Calculated properties

r2SCAN gives Cu$_2$F$_6$NaRb in P4/mmm an energy above the hull (EAH) of 57 meV atom⁻¹, a cohesive energy E$_c$ of 3.78 eV per atom, an electronic density of states at the Fermi level N(E$_F$) of 0.19 per eV per atom, a band value of the electronic specific heat coefficient of 4.5 mJ/(mol K²) and a ρ$_{calc}$ of 4.53 g/cm^3.
r2SCAN predicts that Au$_3$Ga$_3$Sr in Pmmn has an energy above the hull (EAH) of 0.0 meV atom⁻¹, a cohesive energy E$_c$ of 3.47 eV per atom, an electronic density of states at the Fermi level N(E$_F$) of 0.34 per eV per atom, a band value of the electronic specific heat coefficient of 5.53 mJ/(mol K²), a ρ$_{calc}$ of 10.49 g/cm^3 and an E$_{form}$ (SOC) of -0.546 eV per atom.
r2SCAN gives AuCa$_2$Ir in P4/mmm an energy above the hull (EAH) of 142 meV atom⁻¹, a cohesive energy E$_c$ of 4.21 eV per atom, an electronic density of states at the Fermi level N(E$_F$) of 0.25 per eV per atom, a band value of the electronic specific heat coefficient of 2.40 mJ/(mol K²), a ρ$_{calc}$ of 9.11 g/cm^3 and an E$_{form}$ (SOC) of -0.499 eV per atom.
r2SCAN gives LaAcAg2Ge2 in P-3m1 an energy above the hull (EAH) of 2 meV atom⁻¹, a cohesive energy E$_c$ of 4.19 eV per atom, an electronic density of states at the Fermi level N(E$_F$) of 0.11 per eV per atom, a band value of the electronic specific heat coefficient of 1.50 mJ/(mol K²), a ρ$_{calc}$ of 7.99 g/cm^3 and an E$_{form}$ (SOC) of -0.701 eV per atom.
r2SCAN+rVV10 gives S$_3$TeTl$_3$ in C2/m an energy above the hull (EAH) of 74 meV atom⁻¹, a cohesive energy E$_c$ of 2.93 eV per atom, an electronic density of states at the Fermi level N(E$_F$) of 0.08 per eV per atom, a band value of the electronic specific heat coefficient of 1.33 mJ/(mol K²), a ρ$_{calc}$ of 6.71 g/cm^3 and an E$_{form}$ (SOC) of -0.195 eV per atom.
r2SCAN predicts that Au$_3$Ba$_6$Rh in P2$_1$/c has an energy above the hull (EAH) of 18 meV atom⁻¹, a cohesive energy E$_c$ of 3.34 eV per atom, an electronic density of states at the Fermi level N(E$_F$) of 0.65 per eV per atom, a band value of the electronic specific heat coefficient of 15.3 mJ/(mol K²), a ρ$_{calc}$ of 6.35 g/cm^3 and an E$_{form}$ (SOC) of -0.539 eV per atom.
r2SCAN predicts that AcMgPtZn$_2$ in Imm2 has an energy above the hull (EAH) of 40 meV atom⁻¹, a cohesive energy E$_c$ of 3.39 eV per atom, an electronic density of states at the Fermi level N(E$_F$) of 0.53 per eV per atom, a band value of the electronic specific heat coefficient of 6.30 mJ/(mol K²), a ρ$_{calc}$ of 8.89 g/cm^3 and an E$_{form}$ (SOC) of -0.610 eV per atom.
r2SCAN predicts that Pd3PtCu12 in P4/mmm has an energy above the hull (EAH) of 3 meV atom⁻¹, a cohesive energy E$_c$ of 4.16 eV per atom, an electronic density of states at the Fermi level N(E$_F$) of 0.39 per eV per atom, a band value of the electronic specific heat coefficient of 14.7 mJ/(mol K²), a ρ$_{calc}$ of 10.68 g/cm^3 and an E$_{form}$ (SOC) of -0.110 eV per atom.
r2SCAN predicts that Al$_3$Pd$_4$Zr in R-3m has an energy above the hull (EAH) of 68 meV atom⁻¹, a cohesive energy E$_c$ of 4.93 eV per atom, an electronic density of states at the Fermi level N(E$_F$) of 0.52 per eV per atom, a band value of the electronic specific heat coefficient of 9.84 mJ/(mol K²) and a ρ$_{calc}$ of 7.95 g/cm^3.
r2SCAN gives AsNb$_3$S$_3$ in P6$_3$/m an energy above the hull (EAH) of 55 meV atom⁻¹, a cohesive energy E$_c$ of 5.56 eV per atom, an electronic density of states at the Fermi level N(E$_F$) of 0.32 per eV per atom, a band value of the electronic specific heat coefficient of 5.25 mJ/(mol K²) and a ρ$_{calc}$ of 5.26 g/cm^3.
r2SCAN gives Eu2Cu6P5 in I4/mmm an energy above the hull (EAH) of 0.0 meV atom⁻¹, a cohesive energy E$_c$ of 4.03 eV per atom, an electronic density of states at the Fermi level N(E$_F$) of 0.23 per eV per atom, a band value of the electronic specific heat coefficient of 7.0 mJ/(mol K²) and a ρ$_{calc}$ of 7.01 g/cm^3.
r2SCAN gives Co$_4$FePt in P6/mmm an energy above the hull (EAH) of 94 meV atom⁻¹, a cohesive energy E$_c$ of 4.93 eV per atom, an electronic density of states at the Fermi level N(E$_F$) of 0.63 per eV per atom, a band value of the electronic specific heat coefficient of 8.88 mJ/(mol K²), a ρ$_{calc}$ of 11.28 g/cm^3 and an E$_{form}$ (SOC) of -0.053 eV per atom.
r2SCAN gives Y2HfN3 in Immm an energy above the hull (EAH) of 22 meV atom⁻¹, a cohesive energy E$_c$ of 6.79 eV per atom, an electronic density of states at the Fermi level N(E$_F$) of 0.18 per eV per atom, a band value of the electronic specific heat coefficient of 2.52 mJ/(mol K²), a ρ$_{calc}$ of 8.22 g/cm^3 and an E$_{form}$ (SOC) of -1.956 eV per atom.
r2SCAN predicts that B$_7$Gd$_3$W in Cmcm has an energy above the hull (EAH) of 10 meV atom⁻¹, a cohesive energy E$_c$ of 6.32 eV per atom, an electronic density of states at the Fermi level N(E$_F$) of 0.17 per eV per atom, a band value of the electronic specific heat coefficient of 4.5 mJ/(mol K²), a ρ$_{calc}$ of 9.04 g/cm^3 and an E$_{form}$ (SOC) of -0.559 eV per atom.
r2SCAN+rVV10 gives EuRbSe$_3$Zn in Cmcm an energy above the hull (EAH) of 26 meV atom⁻¹, a cohesive energy E$_c$ of 3.63 eV per atom, an electronic density of states at the Fermi level N(E$_F$) of 0.44 per eV per atom, a band value of the electronic specific heat coefficient of 6.24 mJ/(mol K²) and a ρ$_{calc}$ of 5.14 g/cm^3.
r2SCAN gives SrPd4Zn6 in P-6m2 an energy above the hull (EAH) of 97 meV atom⁻¹, a cohesive energy E$_c$ of 2.90 eV per atom, an electronic density of states at the Fermi level N(E$_F$) of 0.42 per eV per atom, a band value of the electronic specific heat coefficient of 10.8 mJ/(mol K²) and a ρ$_{calc}$ of 8.06 g/cm^3.
r2SCAN gives CoIr$_4$P$_3$Y$_2$ in P-4m2 an energy above the hull (EAH) of 66 meV atom⁻¹, a cohesive energy E$_c$ of 6.14 eV per atom, an electronic density of states at the Fermi level N(E$_F$) of 0.38 per eV per atom, a band value of the electronic specific heat coefficient of 9.0 mJ/(mol K²), a ρ$_{calc}$ of 11.45 g/cm^3 and an E$_{form}$ (SOC) of -0.963 eV per atom.
r2SCAN predicts that LaPdPtZn in R3m has an energy above the hull (EAH) of 30 meV atom⁻¹, a cohesive energy E$_c$ of 4.70 eV per atom, an electronic density of states at the Fermi level N(E$_F$) of 0.36 per eV per atom, a band value of the electronic specific heat coefficient of 3.44 mJ/(mol K²), a ρ$_{calc}$ of 10.21 g/cm^3 and an E$_{form}$ (SOC) of -0.884 eV per atom.
r2SCAN gives AlSc$_2$Zn$_2$ in Immm an energy above the hull (EAH) of 82 meV atom⁻¹, a cohesive energy E$_c$ of 3.29 eV per atom, an electronic density of states at the Fermi level N(E$_F$) of 0.86 per eV per atom, a band value of the electronic specific heat coefficient of 10.15 mJ/(mol K²) and a ρ$_{calc}$ of 4.44 g/cm^3.
r2SCAN predicts that cubic Laves phase Ni$_2$Pu in Fd-3m has an energy above the hull (EAH) of 0.0 meV atom⁻¹, a cohesive energy E$_c$ of 4.49 eV per atom, an electronic density of states at the Fermi level N(E$_F$) of 0.51 per eV per atom, a band value of the electronic specific heat coefficient of 3.60 mJ/(mol K²), a ρ$_{calc}$ of 13.46 g/cm^3 and an E$_{form}$ (SOC) of -0.330 eV per atom. When Ni2Pu (Fd-3m) is measured, the density is 13.1 g/cm³ (Cu2Mg type, X-ray).
r2SCAN gives SSc$_3$ in Cmcm an energy above the hull (EAH) of 71 meV atom⁻¹, a cohesive energy E$_c$ of 4.75 eV per atom, an electronic density of states at the Fermi level N(E$_F$) of 0.69 per eV per atom, a band value of the electronic specific heat coefficient of 6.48 mJ/(mol K²) and a ρ$_{calc}$ of 3.47 g/cm^3.
r2SCAN predicts that Ge$_2$HfZr$_3$ in Fmm2 has an energy above the hull (EAH) of 2 meV atom⁻¹, a cohesive energy E$_c$ of 5.98 eV per atom, an electronic density of states at the Fermi level N(E$_F$) of 0.46 per eV per atom, a band value of the electronic specific heat coefficient of 6.54 mJ/(mol K²), a ρ$_{calc}$ of 8.34 g/cm^3 and an E$_{form}$ (SOC) of -0.783 eV per atom.
r2SCAN predicts that CaGa$_4$Pd in Pmma has an energy above the hull (EAH) of 95 meV atom⁻¹, a cohesive energy E$_c$ of 3.39 eV per atom, an electronic density of states at the Fermi level N(E$_F$) of 0.34 per eV per atom, a band value of the electronic specific heat coefficient of 4.80 mJ/(mol K²) and a ρ$_{calc}$ of 6.33 g/cm^3.
r2SCAN predicts that Mg$_2$SrZn in Cmcm has an energy above the hull (EAH) of 0.0 meV atom⁻¹, a cohesive energy E$_c$ of 1.83 eV per atom, an electronic density of states at the Fermi level N(E$_F$) of 0.54 per eV per atom, a band value of the electronic specific heat coefficient of 5.04 mJ/(mol K²) and a ρ$_{calc}$ of 3.13 g/cm^3.